RuHfGe (space group P-62m, no. 189) by r2SCAN-L => calculated band gap E_g 0.00 eV